Calculated properties

Compound & Symmetry & Case & Functional & Electronic heat capacity coefficient γ [mJ/(mol K²)] \\
\hline
Mn$_3$AgAl$_4$ & No. 47 & lattice parameters set to Mn$_3$CuAl$_4$ values & PBEsol+DMFT & 83.76 \\
niobium dicarbide (NbC2) & No. 194 & - & PBEsol+DMFT & 2.517 \\